Simulation summary

r2SCAN+rVV10 gives a P6<sub>3</sub>/mmc Sm(0001)/Cmce BaSiN<sub>2</sub>(010) stack (remark: this method failed a lab check: work of separation) a separation work of 0.71 J m-2.
r2SCAN+rVV10 predicts that a P4<sub>2</sub>/ncm AuBr(001)/Pnma P<sub>2</sub>O<sub>5</sub>(100) stack has a separation work of 0.126 J m-2, a shortest nearest-neighbor distance across the interface of 2.98 angstrom and a potential step due to the interface dipole of -0.0834 eV.